Simulation summary

Calculations on tetragonal AgAuIn₂Se₄ (space group I4̄2m) with r²SCAN+rVV10 yield a number of 5p electrons per indium atom in filled states of 1.5, a number of 4p electrons per selenium atom in filled states of 4.6 and a barycentre of the filled part of the Se 4p band referenced to the Fermi energy of -3.38 eV. With r2SCAN meta-GGA, we obtain for rhombohedral BeO₆Ta₂ (space group R32) a total magnetic moment per atom of 0.00 μB per atom. With r2SCAN meta-GGA, we obtain for cubic SnTi₃ (space group Pm3̄m) (under uniaxial strain of +1% in the [111] direction, other dimensions fixed) a lowest Γ-point phonon frequency excluding acoustic modes (imaginary reported as negative) of 157.6 1/cm. With r2SCAN meta-GGA, we obtain for Cd3ZnTe4 (space group I-42m) a cell volume per atom of 33.4 Å³ per atom. With DFT-LDA, we obtain for GaAlP2 (space group P-4m2) a cell volume per atom of 20.0 Å³ per atom. Calculations on rhombohedral CeF₁₂Rb₂Zn₃ (space group R3̄m) with r2SCAN meta-GGA yield a distance between the nearest zinc and fluorine atoms of 1.97 Å, a distance between the nearest cerium and fluorine atoms of 2.24 Å and a distance between the nearest rubidium and fluorine atoms of 2.85 Å. With r2SCAN meta-GGA, we obtain for CsAg2HfF8 (space group C2/m) a mean Bader basin volume V_Bader of Cs of 36.4 Å³, a mean Bader basin volume V_Bader of Ag of 19.6 Å³, a mean Bader basin volume V_Bader of Hf of 9.8 Å³ and a mean Bader basin volume V_Bader of F of 16.7 Å³. Calculations on the In₀.₃₇₅Ga₀.₆₂₅As₀.₅₆₂₅Sb₀.₄₃₇₅/InAs₀.₈₁₂₅Sb₀.₁₈₇₅ heterojunction on a (001) InAs₀.₈₁₂₅P₀.₁₈₇₅ substrate with HSE06+SOC yield a CBO (second layer − the first layer) of -0.316 eV, a VBO (first layer − the second layer) of 0.100 eV, a calculated bandgap of the first layer of 0.329 eV and a calculated bandgap of the second layer of 0.112 eV.